{"formula": "Tl5S2I", "sg": "P4/mbm", "xc": "r2SCAN+rVV10", "maximum eigenvalue of the hole effective-mass tensor [m_0]": 0.43, "separation ΔE between the top valence band and the next lower band at the hole band edge [eV]": 0.00, "smallest splitting between the lowest and next conduction bands near the conduction band minimum [eV]": 0.72, "minimum energy spacing between the highest and second-highest valence bands near the band edge [eV]": 0.00, "mean effective mass m* of the heavier charge carrier [m_0]": 0.35}
{"formula": "Sn2OS", "sg": "P4/nmm", "xc": "r2SCAN+rVV10", "maximum eigenvalue of the hole effective-mass tensor [m_0]": 1.57, "separation ΔE between the top valence band and the next lower band at the hole band edge [eV]": 1.50, "smallest splitting between the lowest and next conduction bands near the conduction band minimum [eV]": 1.10, "minimum energy spacing between the highest and second-highest valence bands near the band edge [eV]": 0.75, "average in-plane hole effective mass [m_0]": 0.78}
{"formula": "FeAuSe₂", "sg": "I4̄2d", "xc": "r²SCAN", "maximum eigenvalue of the hole effective-mass tensor [m_0]": 0.89, "separation ΔE between the top valence band and the next lower band at the hole band edge [eV]": 0.11, "smallest splitting between the lowest and next conduction bands near the conduction band minimum [eV]": 0.10, "minimum energy spacing between the highest and second-highest valence bands near the band edge [eV]": 0.03}
{"formula": "PbHfO₃ (lead hafnate)", "sg": "R3c", "xc": "r²SCAN", "maximum eigenvalue of the hole effective-mass tensor [m_0]": 1.04, "separation ΔE between the top valence band and the next lower band at the hole band edge [eV]": 0.57, "smallest splitting between the lowest and next conduction bands near the conduction band minimum [eV]": 1.26, "minimum energy spacing between the highest and second-highest valence bands near the band edge [eV]": 0.43}
{"formula": "Ag₂InAlTe₄", "sg": "I4̄", "xc": "r2SCAN+rVV10", "maximum eigenvalue of the hole effective-mass tensor [m_0]": 0.67, "separation ΔE between the top valence band and the next lower band at the hole band edge [eV]": 0.10, "smallest splitting between the lowest and next conduction bands near the conduction band minimum [eV]": 1.16, "minimum energy spacing between the highest and second-highest valence bands near the band edge [eV]": 0.03, "splitting between the spin-up and spin-down conduction band minima [eV]": 0.00, "absolute VBM offset between spin channels [eV]": 0.00}
{"formula": "SrCdZnO₃", "sg": "Cmcm", "xc": "r²SCAN", "maximum eigenvalue of the hole effective-mass tensor [m_0]": 4.42, "separation ΔE between the top valence band and the next lower band at the hole band edge [eV]": 0.25, "smallest splitting between the lowest and next conduction bands near the conduction band minimum [eV]": 1.71, "minimum energy spacing between the highest and second-highest valence bands near the band edge [eV]": 0.00}
{"formula": "PbCN₂ (lead cyanamide)", "sg": "P2₁/m", "xc": "r2SCAN+rVV10", "maximum eigenvalue of the hole effective-mass tensor [m_0]": 2.22, "separation ΔE between the top valence band and the next lower band at the hole band edge [eV]": 0.69, "smallest splitting between the lowest and next conduction bands near the conduction band minimum [eV]": 1.87, "minimum energy spacing between the highest and second-highest valence bands near the band edge [eV]": 0.28, "smallest effective mass of holes parallel to the layers [m_0]": 0.32, "ratio of largest to smallest in-plane hole effective mass": 3.3}
{"formula": "TlMg₂TaO₆", "sg": "R3", "xc": "r²SCAN", "maximum eigenvalue of the hole effective-mass tensor [m_0]": 13.44, "separation ΔE between the top valence band and the next lower band at the hole band edge [eV]": 0.08, "smallest splitting between the lowest and next conduction bands near the conduction band minimum [eV]": 3.11, "minimum energy spacing between the highest and second-highest valence bands near the band edge [eV]": 0.00, "splitting between the spin-up and spin-down conduction band minima [eV]": 0.00, "absolute VBM offset between spin channels [eV]": 0.00}
{"formula": "K₂HgO₂", "sg": "I4/mmm", "xc": "r2SCAN+rVV10", "maximum eigenvalue of the hole effective-mass tensor [m_0]": 40.37, "separation ΔE between the top valence band and the next lower band at the hole band edge [eV]": 0.00, "smallest splitting between the lowest and next conduction bands near the conduction band minimum [eV]": 1.97, "minimum energy spacing between the highest and second-highest valence bands near the band edge [eV]": 0.00, "splitting between the spin-up and spin-down conduction band minima [eV]": 0.00, "absolute VBM offset between spin channels [eV]": 0.00}
{"formula": "Y2GeI2", "sg": "R-3m", "xc": "r2SCAN+rVV10", "maximum eigenvalue of the hole effective-mass tensor [m_0]": 9.10, "separation ΔE between the top valence band and the next lower band at the hole band edge [eV]": 0.00, "smallest splitting between the lowest and next conduction bands near the conduction band minimum [eV]": 2.36, "minimum energy spacing between the highest and second-highest valence bands near the band edge [eV]": 0.00, "splitting between the spin-up and spin-down conduction band minima [eV]": 0.00, "absolute VBM offset between spin channels [eV]": 0.00}
{"formula": "Ca5Sb2O2", "sg": "P4/mmm", "xc": "r2SCAN+rVV10", "maximum eigenvalue of the hole effective-mass tensor [m_0]": 0.97, "separation ΔE between the top valence band and the next lower band at the hole band edge [eV]": 0.00, "smallest splitting between the lowest and next conduction bands near the conduction band minimum [eV]": 0.36, "minimum energy spacing between the highest and second-highest valence bands near the band edge [eV]": 0.00, "splitting between the spin-up and spin-down conduction band minima [eV]": 0.00, "absolute VBM offset between spin channels [eV]": 0.00}
{"formula": "AgMgAlCl6", "sg": "P312", "xc": "r2SCAN+rVV10", "maximum eigenvalue of the hole effective-mass tensor [m_0]": 3.28, "valence-band DOS effective mass [m_0]": 10.63, "separation ΔE between the top valence band and the next lower band at the hole band edge [eV]": 0.00, "minimum energy spacing between the highest and second-highest valence bands near the band edge [eV]": 0.00}